Computed values

r2SCAN+rVV10 with HSE06 band edges run on tetragonal PdSe(100)/cubic BAs(111)B heterointerface finished: valence offset (film less substrate) = -0.36 eV, conduction offset (film less substrate) = -1.21 eV
r2SCAN with HSE06 band edges run on SnMgAg2S4 (space group P-42m), substitutional vanadium on the Sn site finished: unpaired electrons (charge +1) = 0.00, unpaired electrons (charge 0) = 1, unpaired electrons (charge -1) = 2
r2SCAN shifted to the HSE06 gap run on niobium pyrophosphate (space group P2_1) finished: refractive index at 589 nm (at 35° from c) = 1.78, refractive index at 589 nm (along b) = 2.02, refractive index at 589 nm (at 18° from a) = 2.17
r²SCAN run on ilmenite-type zinc metagermanate finished: highest zone-centre vibration of the computed cell = 708.0 cm⁻¹
r2SCAN+rVV10 run on CsRbCd2Sb2 (space group P-3m1) finished: bulk modulus = 25 GPa
rev-vdW-DF2 run on HoSeF (space group Pnma) (remark: 4f moments left out) finished: net moment = 0.00 μB/atom
r2SCAN+rVV10 run on CeKSiS4 (space group P2_1/m) finished: mean Bader basin volume (K) = 21.3 Å³, mean Bader basin volume (Ce) = 20.1 Å³, mean Bader basin volume (Si) = 5.4 Å³, mean Bader basin volume (S) = 32.0 Å³
r²SCAN run on Sr3Cu2In9 (space group Immm) finished: energy of formation = -0.37 eV/atom